Computed values

| formula | space group | case | method | result |
|---|---|---|---|---|
| Ta3GaO9 | #51 | - | HSE06 hybrid DFT | least vertical distance from the electrons' band to the next, near its edge, in HSE06, up to 5 eV 0.07 eV |
| WV2Ta3 | #65 | - | HSE06 hybrid DFT | calculated band gap 0.00 eV |
| Ni2CoTa | #139 | - | r2SCAN+SOC | orbital moments (spins along c, Co) 0.078 μB; orbital moments (spins along c, Ni) 0.019 μB; orbital moments (spins along [1 −1 0], Co) 0.045 μB; orbital moments (spins along [1 −1 0], Ni) 0.015 μB |
| LiBH4·H2O | P21/c | (010) surface, ending in 2 H over O | r2SCAN+rVV10 | surface energy 0.24 J/m2 |
| Hf3Pt | Pm-3n | - | WC | volume 19.2 Å³/atom |
| NpP2BrO8 | #2 | - | r2SCAN meta-GGA | field gradient Vzz (P) -2.92 ×10²¹ V/m²; field gradient's asymmetry (P) 0.22; field gradient Vzz (Br) 147 ×10²¹ V/m²; field gradient's asymmetry (Br) 0.03; quadrupole coupling size (Br) 1094 MHz; highest NQR line (Br) 547 MHz |
| RbSrVSe4 | P21/m | - | HSE06 hybrid DFT | calculated least direct gap 1.92 eV; calculated band gap with spin-orbit coupling 1.84 eV |
| Tb7RuI12 | R-3 | - | r2SCAN+rVV10 | states at the Fermi level per eV per atom of its element (Tb 5d) 0.62; states at the Fermi level per eV per atom of its element (Ru 4d) 0.026; states at the Fermi level per eV per atom of its element (I 5p) 0.046 |
| Sn2Mg3Ca | #12 | - | r2SCAN meta-GGA | plasma frequency 2.32 eV; rms Fermi velocity 3.92 ×10⁵ m/s; resistivity times mean free path 41.5 ×10⁻¹⁶ Ω m²; lowest plasma frequency 1.92 eV; highest plasma frequency 2.64 eV; resistivity times mean free path along best axis 32.4 ×10⁻¹⁶ Ω m² |
| LaSi/AlGaAs2(110) Schottky junction | - | - | r2SCAN meta-GGA | interface energy -0.642 J/m² |
| Rh4FeCr3 | #139 | - | r2SCAN meta-GGA | shear modulus 109 GPa; Young's modulus 274 GPa; Poisson ratio 0.26; density 9.65 g/cm³; hydrostatic bulk modulus 192 GPa; universal anisotropy index 0.97 |
| CrInSbO6 | #102 | - | r2SCAN+U | bulk modulus 213 GPa |